DFT results

Cu6Ge in R-3m was studied in DFT (r2SCAN), where its unit cell volume (hexagonal axes) equals 252.4 Å³ and its number of atoms in the cell equals 21.
Ga2CO in R3m was studied in MACE-MPA-0 (machine-learned potential), where its unit cell volume (hexagonal axes) equals 151.7 Å³ and its number of formula units Z equals 3.
hexagonal CsGdTe2 in P6_3/mmc, No. 194 was studied in SOGGA, where its unit cell volume (8 atoms) equals 303.5 Å³ and its volume per atom equals 37.93 Å³.
Within SevenNet-l3i5 (machine-learned potential), full-Heusler Co2SiV is found to have a unit cell volume (16 atoms) of 182.8 Å³.
Within DFT (r2SCAN), tetragonal Al2Cu2FePdTi2 in P-4m2, No. 115 is found to have a unit cell volume (8 atoms) of 109.7 Å³.
KTlGe in P-6m2 was studied in DFT (r2SCAN), where its unit cell volume equals 100.6 Å³ and its number of formula units Z equals 1.
tetragonal Hf4N4W in I4/m, No. 87 was studied in DFT (PBEsol), where its unit cell volume (Z = 2) equals 215.9 Å³.
SrCaTi2O6 in Cmmm was studied in SevenNet-l3i5 (machine-learned potential), where its unit cell volume equals 238.4 Å³, its number of atoms in the cell equals 20 and its volume per atom equals 11.92 Å³.
Within PET-OMat-S (machine-learned potential), orthorhombic CSi3 in Fmm2, No. 42 is found to have a unit cell volume of 250.3 Å³ and a number of atoms in the cell of 16.
Within r²SCANh, cubic Ga24In7P32Re in P-43m, No. 215 is found to have a unit cell volume (Z = 1) of 1361 Å³ and a volume per atom of 21.26 Å³.
trigonal SSeW in P3m1, No. 156 was studied in r²SCAN+D3(BJ), where its unit cell volume equals 230.3 Å³, its number of atoms in the cell equals 12 and its volume per atom equals 19.20 Å³.
triclinic Br5ClCsSbZn in P1, No. 1 was studied in DFT (PBEsol), where its unit cell volume (9 atoms) equals 331.8 Å³ and its volume per atom equals 36.86 Å³.
Within DFT (r2SCAN), tetragonal Fe4GaPt4 in I4/mmm, No. 139 is found to have a unit cell volume (Z = 2) of 249.5 Å³ and a volume per atom of 13.86 Å³.
Within DFT (r2SCAN), Ti4N3 in R-3m is found to have a unit cell volume (hexagonal axes) of 224.1 Å³ and a number of formula units Z of 3.
IrO2 in Pa-3 was studied in DFT (PBE), where its unit cell volume (Z = 4) equals 119.0 Å³.
Within rVV10, monoclinic Mo2Te6W in C2/m, No. 12 is found to have a unit cell volume of 480.3 Å³ and a number of atoms in the cell of 18.